Simulation summary

[DFT (r2SCAN)] InGaZnO4 (P2/m), defect pair of a silicon-for-gallium substitution and an indium vacancy defect (SiGa–VIn), long-range-ordered alloy (remark: Si_Ga–v_In(+1) can rearrange into a lower defect; the host may rearrange around Si_Ga–v_In(+1); Si_Ga–v_In can rearrange into a lower defect): (+/−) thermodynamic transition level above the valence band edge = 0.02 eV